NbMnCo2 in Fm-3m by the RPA on formation and cohesion (on r2SCAN's orbitals) -> RPA cohesive energy 4.57 eV per atom
Ag2CuNbTe4 in P-42m, tetragonal by the RPA on formation and cohesion (on r2SCAN's orbitals) -> RPA cohesive energy 3.35 eV per atom, ΔEf^RPA -0.279 eV per atom
Mn3N in P6322 by the RPA on formation and cohesion (on r2SCAN's orbitals) -> RPA cohesive energy 3.27 eV per atom